Simulation summary

Mg4Ni3Cu in P4/mmm, tetragonal | DFT-r2SCAN | product of resistivity and electron mean free path along the least favourable axis 12.8 ×10⁻¹⁶ Ω m² | transport spin polarization 48 %
Mg2RhIn5 in Cmcm, orthorhombic | DFT-r2SCAN | product of resistivity and electron mean free path along the least favourable axis 24.7 ×10⁻¹⁶ Ω m²
Ag6InGa2 in P-1 | DFT-r2SCAN | product of resistivity and electron mean free path along the least favourable axis 18.3 ×10⁻¹⁶ Ω m²
Ag6Au5Sb in C2/m, monoclinic | DFT-r2SCAN | product of resistivity and electron mean free path along the least favourable axis 14.7 ×10⁻¹⁶ Ω m²
WCr8 in I4/mmm | DFT-r2SCAN | product of resistivity and electron mean free path along the least favourable axis 36.0 ×10⁻¹⁶ Ω m²
YZn2Ge in P4/mmm, tetragonal | DFT-r2SCAN | product of resistivity and electron mean free path along the least favourable axis 14.9 ×10⁻¹⁶ Ω m²
Nb3Fe8Al in R3m | DFT-r2SCAN | product of resistivity and electron mean free path along the least favourable axis 21.5 ×10⁻¹⁶ Ω m² | transport spin polarization -15 %
Nb5Si2P in I4/mcm, tetragonal | DFT-r2SCAN | product of resistivity and electron mean free path along the least favourable axis 12.5 ×10⁻¹⁶ Ω m²
BaLaAg3 in Cmcm, orthorhombic | DFT-r2SCAN | product of resistivity and electron mean free path along the least favourable axis 48.4 ×10⁻¹⁶ Ω m² | transport spin polarization -1 %
MnPd14Zn in Amm2, orthorhombic | DFT-r2SCAN | product of resistivity and electron mean free path along the least favourable axis 16.7 ×10⁻¹⁶ Ω m² | transport spin polarization 19 %
Ba2Pd4InGe in P-3m1 | DFT-r2SCAN | product of resistivity and electron mean free path along the least favourable axis 188 ×10⁻¹⁶ Ω m²
Ti3Ni4Si4 in Immm | DFT-r2SCAN | product of resistivity and electron mean free path along the least favourable axis 148 ×10⁻¹⁶ Ω m²